GaAlO3 [Pna21] | r2SCAN, of the electrons alone, at long wavelengths | double refraction 0.013 | index of refraction (n) 1.850
NaSrP [P6̄2m] | r2SCAN, of the electrons alone, at long wavelengths | double refraction 0.009 | index of refraction (n) 2.590